First-principles data

compound	symmetry	case	functional	remark	top zone-centre optical mode [1/cm]
Li2InGaSe4	No. 121	-	PBEsol	without LO-TO splitting	358
RuRhGaGe	No. 216	-	AM05	without LO-TO splitting	211
Sc2HfGaC	No. 123	-	PBEsol	without LO-TO splitting	602
C7H3N2NaO6	No. 152	-	r²SCAN+rVV10	without LO-TO splitting	3246
DyMgSn	I4/mmm	-	r2SCAN	without LO-TO splitting	257
ZrNi3Si2	P6/mmm	-	HISS	doubtful; without LO-TO splitting	461
GeBi4Te7	No. 164	ε = -2.4% along [11-20], all other strain components zero	rVV10	without LO-TO splitting	143
Zn2VO4	No. 12	-	PBEsol	without LO-TO splitting	713